Simulation summary

AlCu [R-3m, #166], with the lattice vectors of PtCu / DFT-PBEsol / ρab (phonon-limited, 300 K) 5.821 micro-ohm cm / c-axis electron-phonon resistivity at 300 K 6.796 micro-ohm cm / EPC constant λ 0.311 / mean free path le of conduction electrons at 300 K 14.50 nm; vs lab value: unstrained AlCu (C2/m): resistivity = 11.4 μΩ cm
TiCrFe4Si2 [I41/amd] / DFT-PBE / average volume per atom 11.2 A^3/atom
CuGaS2 with 46% CuGaSe2, doped with 10^20.5 cm⁻³ Zn and 10^20.25 cm⁻³ Ge, grown at 950 °C with anion share 1 and copper share 1 / HSE (33% exact exchange) defect energies with mass action / common logarithm of the number of holes per cubic centimeter 19.65 / base-10 logarithm of the equilibrium solubility in cm⁻³ 20.85 / chemical potential excess over saturation -0.125 eV
kotulskite (PdTe) [P6_3/mmc, #194], at 1 gigapascals / rev-vdW-DF2 / lowest optical-branch frequency at the BZ center (negative for an imaginary mode) 81.55 1/cm
ClCrO [Pmmn, #59], compare: mixture / PBEsol against the same mixture / PBEsol energy relative to the mixture of competing phases 44 meV/atom
Pb2SnS2Se [I4/mmm] / DFT (LDA) / Voigt–Reuss–Hill shear modulus 35.00 GPa / Young's modulus (Voigt–Reuss–Hill average) 88.61 GPa / elastic constant C11 109.2 GPa / elastic constant C12 65.75 GPa / elastic constant C13 14.57 GPa / elastic constant C33 159.7 GPa
ordered K0.875Na0.125ScCl2F2 [Fmm2, #42] / DFT (r2SCAN) / ρ 2.39 g/cc / energy relative to competing phases 11 meV/atom / cohesive energy 4.74 eV atom⁻¹
InMg2 [P-62m, #189] / DFT (r2SCAN) / formation energy per atom -0.13 eV atom⁻¹
In2PbSe4 [Cccm, #66] / an optimally tuned hybrid (PBE-based) / tuned fraction of short-range exact exchange 26.5 % / Wannier function spread (tuning orbital) 4.16 Å²
AsBr2KSn2 [P-6m2, #187] / DFT (r2SCAN) / incompressibility 30 GPa
PbS2Zn [P-4m2, #115], with the lattice vectors of CdZnS2 / DFT (r2SCAN) / mean nearest-neighbour (NN) spacing 2.350 Å / average nearest-neighbor distance at the 4-coordinate Pb site 2.676 Å
Co2GeMg4O8 [P3m1, #156] / r²SCAN+U / ρ 4.67 g/cc / energy relative to competing phases 31 meV/atom
GeNF [Iba2] / r²SCAN+rVV10 / net magnetic moment μ 0.00 Bohr magnetons per atom
Al2GaP3 [I-4m2, #119] / DFT-PBEsol / lattice parameter along the a axis 3.864 Å / c lattice constant 16.36 Å / ρ 2.946 g/cc / mean nearest-neighbour (NN) spacing 2.364 Å / distance from aluminum to the closest atom in its first coordination shell 2.365 Å / first-shell Al bond distance (max.) 2.367 Å
I2K4P2Pd [Cmcm, #63] / r²SCAN+rVV10 / average volume per atom 32.2 A^3/atom
AlPO4 [I-4] / DFT (r2SCAN) / formation energy per atom -2.84 eV atom⁻¹; vs lab value: AlPO4 (phase not stated): formation enthalpy = -1733.8 kJ/mol (single crystal, 298 K)
TlNbTe2 [R3m] / DFT (r2SCAN) / hyperbolic window width ΔE 0.00 eV / C* 9 / lightness L* 72 / redness (a*) -9 / b* color value (+ yellow, − blue) 2 / lowest plasma energy ħω_p over all polarisations 1.16 eV
Cd2Pt2Sr [I4/mmm, #139] / DFT (r2SCAN) / average volume per atom 22.6 A^3/atom
BrCdCl [P6_3mc, #186] / r²SCAN+rVV10 / ρ 4.72 g/cc / energy relative to competing phases 6 meV/atom / cohesive energy 2.61 eV atom⁻¹
Sc3PbN [Pm-3m] / DFT-PBE / average volume per atom 18.1 A^3/atom
F3MnO3W [P1, #1] / r²SCAN+U / largest atomic magnetic moment 3.27 Bohr magnetons / energy by which FM order is favored over the best competing order -1.8 meV per magnetic atom
GaLaPbS4 [P2_1, #4] / DFT (r2SCAN) / formation energy per atom -1.38 eV atom⁻¹
LiZnVO4 [I212121] / DFT (r2SCAN) / calculated band-gap energy 3.51 eV
Be3MnS5Zn [P3m1, #156] / r²SCAN+rVV10 / largest atomic magnetic moment 3.96 Bohr magnetons / spontaneous magnetization 0.00 T / energy by which FM order is favored over the best competing order -283 meV per magnetic atom